Simulation summary

At the r²SCAN+rVV10 level, Sr3Ni2Cu2Sb4 [P-3m1] shows an unscreened Drude plasma frequency ħω_p of 3.02 eV, a lowest unscreened intraband plasma energy over electric-field directions of 0.35 eV, a ħω of the lowest plasmon of 12.96 eV, a solar absorptance of an opaque sample of 59 %, a visible transmittance T_vis at a film thickness of 10 nm of 39 % and a width of the photon-energy range with hyperbolic dispersion of 0.44 eV.